compound; space group; functional; result
Zn4GeSiO8; I-4; SevenNet-0 (machine-learned potential); "conventional cell volume 342.4 Å³; number of formula units Z 2"
tetragonal CuCdF4; I4/mcm, No. 140; r2SCAN+U+rVV10; cell volume (24 atoms) 288.0 Å³